monoclinic LaBi3Te6 in C2/m, #12
functional: r2SCAN
conventional cell volume: 1517 Å³
number of atoms in the cell: 40

cubic In3(PO4)2 in I-43d, #220
functional: r2SCAN
conventional cell volume: 1392 Å³
number of atoms in the cell: 104

tetragonal Ag2ZnSiS4 in I-42m, #121
functional: PBE
conventional cell volume (Z = 2): 340.4 Å³
volume per atom: 21.27 Å³

tetragonal MgAg2SbS4 in I-42m, #121
functional: HSE06
conventional cell volume: 395.7 Å³
number of formula units Z: 2